First-principles data

Calculations on the Ge-vacancy pair (Ge<sub>Si</sub>–V<sub>Si</sub>) in Si with r2SCAN yield a binding energy (Ge<sub>Si</sub><sup>×</sup> + V<sub>Si</sub><sup>••</sup> -> (Ge<sub>Si</sub>–V<sub>Si</sub>)<sup>••</sup>, energy released on pairing) of 0.23 eV, a binding energy (Ge<sub>Si</sub><sup>×</sup> + V<sub>Si</sub><sup>•</sup> -> (Ge<sub>Si</sub>–V<sub>Si</sub>)<sup>•</sup>, energy released on pairing) of 0.22 eV, a binding energy (Ge<sub>Si</sub><sup>×</sup> + V<sub>Si</sub><sup>×</sup> -> (Ge<sub>Si</sub>–V<sub>Si</sub>)<sup>×</sup>, energy released on pairing) of 0.21 eV and a binding energy (Ge<sub>Si</sub><sup>×</sup> + V<sub>Si</sub>′ -> (Ge<sub>Si</sub>–V<sub>Si</sub>)′, energy released on pairing) of 0.21 eV.

With r2SCAN, we obtain for FeNiPt4 in Cmmm an optical absorption per unit volume of a small spherical particle in water between 400 and 700 nm of 12 μm²/μm³ and an optical absorption per unit volume of a small spherical particle in water between 700 and 1350 nm of 3.1 μm²/μm³.

Calculations on Li on Ca's site in Sr2CaO3 in P-3m1 with r²SCAN with HSE06 band edges yield a zero-phonon transition energy for electron capture by the q = 0 defect of 3.82 eV, a Franck-Condon shift d<sub>FC</sub> for capture of an electron by a center of charge 0 of 0.91 eV, a mean energy of the phonons coupled to electron capture by a center of charge 0 of 45 meV, a Huang–Rhys factor S (lower bound, electron capture, q = 0) of 20.1, a classical electron capture barrier for charge state 0 of 2.33 eV and a PL band maximum ħω_max for radiative capture of a CBM electron in charge state 0 of 2.91 eV.

With HSE06+SOC, we obtain for free carriers (electrons) in Al(OH)<sub>3</sub> in P2<sub>1</sub>2<sub>1</sub>2<sub>1</sub> a Seebeck coefficient at 300 K and a carrier concentration of 1e+18 cm⁻³ of -384 uV/K, a Seebeck coefficient at 300 K and a carrier concentration of 1e+19 cm⁻³ of -195 uV/K and a Seebeck coefficient at 300 K and a carrier concentration of 1e+20 cm⁻³ of -59 uV/K.

With r2SCAN, we obtain for Zn<sub>2</sub>SnGeN<sub>4</sub> in Pc a net spin moment of 0.00 μ_B/atom.

Calculations on FeGa<sub>2</sub>Se<sub>4</sub> in P-42m with r2SCAN yield a square root of the c-axis mean-square displacement (MSD) of Fe at 298 K of 0.097 Å, a √⟨u_⊥c²⟩ of Fe at 298 K of 0.112 Å, a square root of the c-axis mean-square displacement (MSD) of Ga at 298 K of 0.108 Å, a √⟨u_⊥c²⟩ of Ga at 298 K of 0.100 Å, a square root of the c-axis mean-square displacement (MSD) of Se at 298 K of 0.101 Å and a √⟨u_⊥c²⟩ of Se at 298 K of 0.104 Å.

With r²SCAN+rVV10 with HSE06 band edges, we obtain for a Sn monovacancy in Zn<sub>2</sub>SnSe<sub>4</sub> in I-4 (under the most favorable growth conditions for the defect) (remark: further charges may be stable) a formation energy in the +2 charge state with the Fermi level at the valence band maximum of 1.07 eV, a formation energy in the +1 charge state with the Fermi level at the valence band maximum of 1.66 eV, a formation energy in the 0 charge state with the Fermi level at the valence band maximum of 2.68 eV, a formation energy in the -1 charge state with the Fermi level at the valence band maximum of 3.91 eV, a formation energy in the -2 charge state with the Fermi level at the valence band maximum of 5.32 eV and a formation energy in the -3 charge state with the Fermi level at the valence band maximum of 7.12 eV.

With PET-OMat-S (machine-learned potential), we obtain for Ba<sub>3</sub>Pt<sub>3</sub>AlZn<sub>2</sub>In<sub>3</sub> in Cm a bulk modulus of 48 GPa.

With r2SCAN, we obtain for MgCrO<sub>4</sub> in C2/m (at a temperature of 300 K) a cubic-to-harmonic force ratio in percent at classical thermal displacements of 14, a 100 × τ<sub>4ph</sub>⁻¹/τ<sub>total</sub>⁻¹ for heat-carrying modes of 38 and an off-diagonal contribution to lattice thermal conductivity in percent of 39.

With r2SCAN, we obtain for LaNp<sub>4</sub>O<sub>12</sub> in C2/m a total spin moment M<sub>spin</sub> with spin–orbit coupling (SOC) of 6.52 μB per formula unit.

Calculations on Bi<sub>2</sub>O<sub>2</sub>(SO<sub>3</sub>) in P1 (treated as non-magnetic) with r2SCAN yield a volume per atom of 14.2 Å³ per atom.

With r2SCAN, we obtain for rock-salt ScN in Fm-3m a Sc 3d electron count per atom (filled states) of 1.4, a centre of gravity of the occupied Sc 3d states with respect to the top of the valence band of -2.58 eV, a N 2p electron count per atom (filled states) of 4.3 and a centre of gravity of the occupied N 2p states with respect to the top of the valence band of -2.52 eV.

Calculations on K<sub>2</sub>AtF in P4/nmm with r²SCAN shifted to the HSE06 gap+SOC yield a direct optical absorption onset E<sub>onset</sub> at 1 μm⁻¹ of 3.75 eV, a calculated onset energy in excess of the band gap E<sub>g</sub> of 0.06 eV, a direct optical absorption onset E<sub>onset</sub> at 10 μm⁻¹ of 4.80 eV, an α at 589 nm (direct transitions only) of 0.00 per μm and an ideal PCE at 0.5 μm absorber thickness (direct transitions only) of 0.4 %.

With r²SCAN+rVV10 with HSE06 band edges, we obtain for Fm-3m PrH2(110) on P-62m CaP(10-10) (remark: this method failed a lab check: a barrier's change between two metals on one substrate; 4f levels left out) a Φ<sub>Bn</sub> of 0.10 eV and a Φ<sub>Bp</sub> of 0.92 eV.

Calculations on InPaBr<sub>6</sub> in C2/m with r²SCAN+rVV10 yield a conduction-band density-of-states effective mass of 34 m_0, an effective DOS N<sub>c</sub> (T = 300 K) of 4.9e+21 cm^-3, a ΔE to next CB of 0.12 eV, a hole effective mass of 1.0 m_0, a m<sub>h</sub>* (∥ layers) of 0.69 m_0 and a valence band DOS mass of 2.0 m_0.

With r²SCAN+D3(BJ), we obtain for Zr<sub>4</sub>P<sub>2</sub>Se<sub>3</sub>S in Pm (-2.25% [100] uniaxial strain) a first-shell P bond distance (max.) of 2.645 Å and a mean ε<sub>trans</sub> of 0.517 %.